Simulation summary

crystal, symmetry, functional, remark, Pugh's ductility index (B/G), longitudinal sound velocity vL [km s⁻¹], transverse sound velocity [km s⁻¹], Debye sound velocity vD [km s⁻¹], Debye temperature (ΘD) [K], minimum lattice contribution to the thermal conductivity [W m⁻¹ K⁻¹]
CCr2Si2Zr2, "C2/m, monoclinic", r2SCAN, "metallic, and in good metals electrons carry most of the heat", 1.66, 6.95, 4.02, 4.46, 545, 1.4